First-principles data

## RbNaIn2Te4 (I422)
r2SCAN+rVV10 results
unit-cell volume: 537.6 Å³
number of atoms in the cell: 16

## Ti2NbVO8 (P1)
PET-OMat-S (machine-learned potential) results
unit-cell volume: 135.3 Å³
number of formula units Z: 1

## ilmenite-type ZnTiO3 (R-3)
vdW-DF3-opt1 results
unit-cell volume (hexagonal axes, 30 atoms): 308.9 Å³

## MgNb3Ir2NiIn2 (Amm2)
r2SCAN+rVV10 results
unit-cell volume (18 atoms): 296.4 Å³
volume per atom: 16.47 Å³

## Ti6CrSb2 (#38)
DFT (PBEsol) results
unit-cell volume: 308.8 Å³
number of formula units Z: 2

## NiAuO2 (P63/mmc)
r2SCAN+U results
unit-cell volume: 92.56 Å³
number of atoms in the cell: 8
volume per atom: 11.57 Å³

## ordered MoSe0.25Te1.75 (#6)
rev-vdW-DF2 results
unit-cell volume: 297.3 Å³
number of atoms in the cell: 12

## Y4AsP2Sb (#65)
PET-MAD-S 1.6 (machine-learned potential) results
unit-cell volume: 401.2 Å³
number of formula units Z: 2